Li2Sr3 (P42/mnm, tetragonal) / r2SCAN / average interband dielectric loss factor ε″ over the 800–2500 nm band 26
Rb2Bi2NpS6 (C2/m) / r2SCAN+rVV10 / electron effective mass m_n* (density of states) 15 m₀ / conduction-band effective DOS at room temperature 1.5e+21 cm^-3 / energy distance to the next-lowest conduction band with the same spin orientation 0.00 eV / effective mass of holes 1.7 m₀ / m_dh* 2.3 m₀ / N_V (300 K) 8.9e+19 cm^-3
CoAu2Zn8 (Immm, orthorhombic) / r2SCAN / abs(m_spin) on Co (SOC) 1.48 μ_B
Pt5LiAg2 (I4/mmm), +1.5% biaxial strain in the (001) plane / PET-MAD-S 1.6 (machine-learned potential) / average volume per atom 15.5 A^3/atom
GdSbI6 (C2) / r2SCAN+rVV10 / EFG V_zz (Gd) 0.62 ×10²¹ V/m² / Gd-site field-gradient asymmetry parameter 0.60 / Gd quadrupolar coupling constant C_Q (absolute value) 19.2 MHz / maximum gadolinium nuclear quadrupole resonance (NQR) frequency 10.1 MHz / EFG V_zz (Sb) -1.27 ×10²¹ V/m² / Sb-site field-gradient asymmetry parameter 0.36
La2Ir4Ga3Sb (P-4m2, tetragonal) / r2SCAN / N(E_F) 0.43 per eV per atom
ordered ZnTe0.5Se0.5 (P-4m2, tetragonal), CB electrons / r2SCAN with spin–orbit coupling / peak τ-scaled power factor σS²/τ at room temperature 1.4 ×10¹⁰ W/(m K² s) / peak τ-scaled power factor σS²/τ at 600 K 5.6 ×10¹⁰ W/(m K² s) / peak τ-scaled power factor σS²/τ at 900 K 14 ×10¹⁰ W/(m K² s)
Zr2FePdSb2 (I-42d, tetragonal) / r2SCAN (remark: signs depend on the cell's orientation) / e14 component of the piezoelectric stress tensor 0.47 C/m² / e36 component of the piezoelectric stress tensor 0.82 C/m²
Sr2Al2GeO7 (P21, monoclinic) / r2SCAN (remark: signs depend on the cell's orientation) / electronic part of the linear electro-optic coefficient r43 0.11 pm/V / electronic part of the linear electro-optic coefficient r12 -0.06 pm/V / electronic part of the linear electro-optic coefficient r41 -0.11 pm/V / electronic part of the linear electro-optic coefficient r22 -0.17 pm/V / electronic part of the linear electro-optic coefficient r52 -0.11 pm/V / electronic part of the linear electro-optic coefficient r63 -0.11 pm/V
Ca2YPtO6 (P21/c, monoclinic) / r2SCAN / logarithmic derivative of the magnetic moment with respect to volume 0.08 / K 152 GPa
CuNiGeS4 (Imma) / r2SCAN / computed energy band gap 0.00 eV
YHfB4 (P6/mmm, hexagonal), (2+2) SL / PBEsol / phonon-limited basal-plane resistivity at room temperature 11.16 μΩ cm / phonon-limited resistivity along the c axis at room temperature 19.39 μΩ cm / electron-phonon mass enhancement parameter λ 0.316 / conduction-electron mean free path at room temperature 13.99 nm